DFT results

crystal; space group; system; method; remark; result
RhVO4; I41md; -; r2SCAN; -; V/N 10 A^3/atom
rhombohedral In2Al3N5; R3m, #160; at 10 GPa; r2SCAN; without LO-TO splitting; highest optical phonon frequency at Γ 898 cm⁻¹
cubic Mg3CdTe4(110) surface; P-43m, #215; terminated by MgCdTe2 over Mg2Te2, from the bulk band edges; HSE06; -; surface electron affinity (EA) 3.5 eV
ScP2O7; P21; -; r2SCAN; -; "principal component of the electric field gradient at the scandium site -1.14 ×10²¹ V/m²; η_Q(Sc) 0.90; absolute value of eQV_zz/h at the scandium nucleus 6.06 MHz; max. NQR freq. (Sc) 1.19 MHz"
cubic In7AlAs8; F-43m, #216; Mg incorporated on the Al sublattice; a hydrogen-like model (on r²SCAN+rVV10's band mass); a hydrogen-like estimate; "E_A − E_V 0.04 eV; ionization energy of the deepest defect level, measured from the nearer band edge 0.04 eV"
rhombohedral TiVO3; R-3, #148; -; r²SCAN+U; -; "elastic shear modulus 89 GPa; Young's modulus 231 GPa"
rhombohedral CaNbO3(0001) surface; R3c, #161; terminated by Ca over 3 O; r2SCAN; -; electron work function 2.8 eV
CaMg2BiP; P3m1; -; r²SCAN and r²SCAN+rVV10; signs depend on the cell's orientation; "electrooptic constant r33 2.79 pm/V; electrooptic constant r51 1.07 pm/V; electrooptic constant r22 -1.05 pm/V; electrooptic constant r13 0.37 pm/V"
trigonal Sn2BO3Br; P321, #150; -; PBEsol; -; static dielectric constant 16
CsNpSe2F; P21/m; -; r²SCAN+rVV10; -; calculated direct band gap 1.00 eV
BiSbSe4; C2/m; -; r²SCAN+rVV10; -; calculated band-gap energy 0.7 eV
orthorhombic lithium dihydrogen arsenate (LiH2AsO4); Pna21, #33; free holes; r²SCAN+SOC; The holes are so heavy that they may hop rather than move in bands, which the calculation assumes; "thermopower at room temperature for a doping level of 1e+18 cm⁻³ 807 uV/K; thermopower at room temperature for a doping level of 1e+19 cm⁻³ 609 uV/K; thermopower at room temperature for a doping level of 1e+20 cm⁻³ 410 uV/K; thermopower at room temperature for a doping level of 1e+21 cm⁻³ 215 uV/K"
orthorhombic bismuth(III) sulfide (Bi2S3); Pnma, #62; -; derived from AMSET without the carriers' screening of phonons (r²SCAN's bands fitted to HSE06's, with spin-orbit coupling), and from the phonons' Boltzmann equation (r²SCAN+rVV10); -; ZT_max (p-type, T = 600 K, κ_ph scaled from 300 K) 0.359
Pd(001) on HfSiO4(101) (zircon structure); -; -; r²SCAN+rVV10; this method failed a lab check: a work of adhesion's change between two substrates; "work of separation (WoS) 1.55 J/m2; work of adhesion (capped at twice the metal surface energy) 1.55 J/m2; contact angle (CA) 105 deg"
orthorhombic Sc2Ir5Sb; Pbam, #55; -; r2SCAN; -; "plasma frequency 2.16 eV; rms Fermi velocity ⟨v_F²⟩^(1/2) 2.42 ×10⁵ m/s; ρ·λ 28.5 ×10⁻¹⁶ Ω m²; minimum plasma energy ħω_p 2.00 eV; maximum plasma frequency 2.41 eV; ρλ product along the best axis 22.3 ×10⁻¹⁶ Ω m²"
monoclinic Sr2PtAgZn6; C2/m, #12; -; r2SCAN; -; "Re ε_r at 633 nm wavelength -11; imaginary part of the dielectric function at 633 nm 13"
monoclinic Fr2Na3H5; C2/m, #12; -; r²SCAN+SOC; -; "hole-band spin splitting 0.00 meV; valence-band spin-splitting coefficient α 0.00 eV Å; energy separation of the spin-split conduction bands 0.00 meV; spin-splitting parameter α of the conduction band 0.00 eV Å"
Nb4O5 (100)/CdTe (110) stack; -; -; r²SCAN+rVV10; this method failed a lab check: work of separation; work of interfacial separation 1.26 J/m2
CaPdSeO6; P312; -; r2SCAN; -; "largest linear electro-optic coefficient 1.87 pm/V; largest EO figure of merit n³r 25.7 pm/V; largest electro-optic n³r normalised to the permittivity along the field 2.15 pm/V"
InGa2BN4; R3m; -; GW (G0W0 from r²SCAN); -; calculated band-gap energy 2.0 eV
In2Ga3; R-3m; -; r2SCAN; -; "elastic stiffness constant C11 58.6 GPa; elastic stiffness constant C12 44.0 GPa; elastic stiffness constant C13 45.9 GPa; elastic stiffness constant C33 52.1 GPa; elastic stiffness constant C44 1.8 GPa; elastic stiffness constant C14 1.0 GPa"
monoclinic Ti2VS4; C2/m, #12; -; r2SCAN; -; "plasma frequency 1.87 eV; rms Fermi velocity ⟨v_F²⟩^(1/2) 2.76 ×10⁵ m/s; ρ·λ 41.5 ×10⁻¹⁶ Ω m²; minimum plasma energy ħω_p 1.18 eV; maximum plasma frequency 2.47 eV; ρλ product along the best axis 25.6 ×10⁻¹⁶ Ω m²"
tetragonal Co4Ge; I4/m, #87; -; r2SCAN; -; "largest atomic magnetic moment 2.12 Bohr magnetons; magnetization 1.38 T; abs(P(E_F)) 44 %; magnetic energy difference ΔE = E_other − E_FM (lowest-energy other order) 60 meV per magnetic atom"
AgCuAl2Se4; I-42m; holes; r²SCAN+SOC; The undoped crystal's own electrons and holes change the coefficient by 10 μV/K or more up to 10¹⁸ per cm³ at 900 K, and the second set's often at heavier doping and lower temperature too. Those values hang on the gap, and on giving electrons and holes the same relaxation time. r2SCAN usually makes a gap too narrow. HSE06 gives these bands a gap of 1.68 eV; "thermopower at room temperature for a doping level of 1e+18 cm⁻³ 551 uV/K; thermopower at room temperature for a doping level of 1e+19 cm⁻³ 358 uV/K; thermopower at room temperature for a doping level of 1e+20 cm⁻³ 187 uV/K; thermopower at room temperature for a doping level of 1e+21 cm⁻³ 73 uV/K"